First-principles data

DFT (r2SCAN) run on tetragonal NpAsP (No. 129) finished: electron occupation of the 6d subshell per neptunium atom = 2.6, electron occupation of the 5f subshell per neptunium atom = 4.0, DOS-weighted average of E − EF over occupied Np 5f states = -1.01 eV, electron occupation of the 4s subshell per arsenic atom = 1.6, DOS-weighted average of E − EF over occupied As 4s states = -10.61 eV, electron occupation of the 4p subshell per arsenic atom = 3.2
DFT (r2SCAN) run on hexagonal Ni3Zn4 (No. 176) finished: electron occupation of the 3d subshell per nickel atom = 9.1, DOS-weighted average of E − EF over occupied Ni 3d states = -1.62 eV, electron occupation of the 3d subshell per zinc atom = 10, DOS-weighted average of E − EF over occupied Zn 3d states = -7.54 eV